DFT results

| Formula | Space group | Method | Result |
|---|---|---|---|
| Sc$_{6}$P$_{2}$Se$_{3}$S | No. 12 | r2SCAN | mean Bader basin volume V$_{Bader}$ of Sc 11.0 Å³; mean Bader basin volume V$_{Bader}$ of P 27.2 Å³; mean Bader basin volume V$_{Bader}$ of Se 29.1 Å³; mean Bader basin volume V$_{Bader}$ of S 25.4 Å³ |
| Ra2PoO | P4/nmm | r2SCAN+rVV10 | mean Bader basin volume V$_{Bader}$ of Ra 32.4 Å³; mean Bader basin volume V$_{Bader}$ of Po 60.6 Å³; mean Bader basin volume V$_{Bader}$ of O 17.2 Å³ |